Simulation summary

crystal & symmetry & system & method & remark & result \\
\hline
CdGexSi1−xAs2 (x = 0.125) & I-42d, #122 & chemically disordered alloy & r2SCAN+rVV10 & - & mixing energy per atom (ΔE_mix) 0.4 meV per atom; alloy interaction parameter 0.015 eV per shared site; mass density 5.16 g/cc; excess volume over the linear Vegard interpolation between end members 0.0 % \\
Sc2MgRh3 & P-3m1, #164 & - & DFT-r2SCAN & - & single-crystal elastic constant C11 228 GPa; single-crystal elastic constant C12 100 GPa; single-crystal elastic constant C13 101 GPa; single-crystal elastic constant C33 225 GPa; single-crystal elastic constant C44 68.1 GPa; single-crystal elastic constant C14 -4.1 GPa \\
BaLaIn2Sn2 & P-3m1, #164 & - & DFT-r2SCAN & - & 5p orbital population per Sn atom (occupied states) 2.9; band center ε_5p − EF of occupied Sn states -2.29 eV \\
V3Ni4Ga2 & P-3m1, #164 & - & DFT-r2SCAN & - & 3d orbital population per V atom (occupied states) 3.9; band center ε_3d − EF of occupied V states -2.30 eV; 3d orbital population per Ni atom (occupied states) 8.8; band center ε_3d − EF of occupied Ni states -2.49 eV; 4s orbital population per Ga atom (occupied states) 1.2; band center ε_4s − EF of occupied Ga states -7.97 eV \\
LaPtNiSi & R3m, #160 & - & HISS+SOC & - & density of electronic states g(E) within roughly 0.2 eV on either side of the Fermi level 0.333 states/eV per atom; average Fermi velocity 7.406 10⁵ m/s \\
interface between Pt(001) and WO3(001) & - & - & r2SCAN+rVV10 & this method failed a lab check: a work of adhesion's change between two substrates & work of separation 0.730 J m⁻²; work of adhesion (lesser of the work of separation and twice the metal surface energy) 0.728 J m⁻²; equilibrium contact angle 135 deg \\
TlGeSbBr6 & P312, #149 & Li_i^{0}, cell size N_atoms = 27 & r2SCAN+D3(BJ) & - & calculated widest band gap in the vicinity of the Fermi level 1.763 eV; calculated energy of the lowest unoccupied state relative to the highest occupied state 0.000 eV \\
CaZnGe2N4 & I-4, #82 & - & DFT-r2SCAN & - & energy above the hull (EAH) 83 meV per atom; cohesion energy 4.30 eV per atom; mass density 5.12 g/cc \\
SiGe(110) on cubic ZnS(110) & - & - & r2SCAN+rVV10 & - & work of separation 1.90 J m⁻²; d_min across the interface 2.25 Å \\
LaAu4Ge & Cmcm, #63 & - & DFT-r2SCAN & - & color coordinate L* 80; a* coordinate in CIELAB color space -1; color parameter b* 7; CIE 1976 a,b chroma 7 \\
hcp cadmium & P6_3/mmc, #194 & at a pressure of 3 GPa & DFT-r2SCAN & without LO-TO splitting & highest Γ-point phonon frequency 101 cm^-1 \\
ZrPd7Al2 & I4/mmm, #139 & - & DFT-r2SCAN & - & worst-axis ρ0λ 49.2 ×10⁻¹⁶ Ω m² \\
Er2Mn2O7 & Fd-3m & - & r2SCAN+U and HSE06 & - & electronic contribution to the dielectric constant 6.12; ionic dielectric constant 13.2; index of refraction (n) 2.47; optical anisotropy Δn 0.000; optical reflectivity at photon energies below Eg 0.180; αel 18.0 Å³ per formula unit \\
MgIn2GeN4 & I-42m, #121 & - & r2SCAN+D3(BJ)-ATM & - & lowest optical-branch frequency at the BZ center (negative for an imaginary mode) 143.3 cm^-1 \\
Al7BN8 & P3m1 & - & DFT-r2SCAN & - & net magnetic moment μ 0.00 Bohr magnetons per atom \\
Y2TiIr3 & P63/mmc & - & DFT-r2SCAN & - & dip position in the reflection spectrum 400 nm; R_min at the reflectivity dip 50 % \\